r²SCAN gives Hf4Ir3Au (space group Pm, #6) a mean distance from the Ir site to its 9 nearest neighbours of 2.824 Å.